With r2SCAN meta-GGA, we obtain for CaVNiP2 (I-4m2) an electronic DOS at the Fermi energy of 0.31 per eV per atom.